Calculated properties

Calculations on orthorhombic BaCa₆Mg₆ [Immm] with DFT (r2SCAN) yield an energy above hull of 46 meV/atom, a cohesive energy of 1.95 eV/atom, a states at Fermi level of 0.90 per eV per atom, an unenhanced Sommerfeld coefficient of 27.7 mJ/(mol K²) and a density of 1.95 g/cm³. Calculations on orthorhombic Ca₂Pd₃As₅ [Ibam] with DFT (r2SCAN) yield an energy above hull of 116 meV/atom, a cohesive energy of 3.74 eV/atom, a states at Fermi level of 0.40 per eV per atom, an unenhanced Sommerfeld coefficient of 9.5 mJ/(mol K²) and a density of 6.49 g/cm³. With DFT (r2SCAN), we obtain for tetragonal BaScNi₄P₄ [P4/mmm] an energy above hull of 27 meV/atom, a cohesive energy of 4.76 eV/atom, a states at Fermi level of 0.56 per eV per atom, an unenhanced Sommerfeld coefficient of 13.3 mJ/(mol K²) and a density of 5.78 g/cm³. With DFT (r2SCAN), we obtain for hexagonal Zr₅Sn₃N [P6₃/mcm] an energy above hull of 0.0 meV/atom, a cohesive energy of 5.73 eV/atom, a states at Fermi level of 0.50 per eV per atom, an unenhanced Sommerfeld coefficient of 10.62 mJ/(mol K²), a density of 7.67 g/cm³ and a formation energy with spin-orbit coupling of -0.953 eV/atom. With DFT (r2SCAN), we obtain for monoclinic HfNbFeSi₂ [C2/m] an energy above hull of 60 meV/atom, a cohesive energy of 6.01 eV/atom, a states at Fermi level of 0.59 per eV per atom, an unenhanced Sommerfeld coefficient of 7.00 mJ/(mol K²), a density of 8.52 g/cm³ and a formation energy with spin-orbit coupling of -0.651 eV/atom. Calculations on orthorhombic Y₄Pd₃Pt [Pmm2] with DFT (r2SCAN) yield an energy above hull of 2 meV/atom, a cohesive energy of 5.34 eV/atom, a states at Fermi level of 0.66 per eV per atom, an unenhanced Sommerfeld coefficient of 12.40 mJ/(mol K²), a density of 8.11 g/cm³ and a formation energy with spin-orbit coupling of -1.023 eV/atom. With DFT (r2SCAN), we obtain for Ta7Nb5 [Immm] an energy above hull of 10 meV/atom, a cohesive energy of 7.32 eV/atom, a states at Fermi level of 1.30 per eV per atom, an unenhanced Sommerfeld coefficient of 36.8 mJ/(mol K²), a density of 13.27 g/cm³ and a formation energy with spin-orbit coupling of -0.002 eV/atom. Calculations on orthorhombic Ba₃SnBr₂ [Immm] with r2SCAN+rVV10 yield an energy above hull of 35 meV/atom, a cohesive energy of 3.82 eV/atom, a states at Fermi level of 0.14 per eV per atom, an unenhanced Sommerfeld coefficient of 1.98 mJ/(mol K²), a density of 4.71 g/cm³ and a formation energy with spin-orbit coupling of -1.637 eV/atom.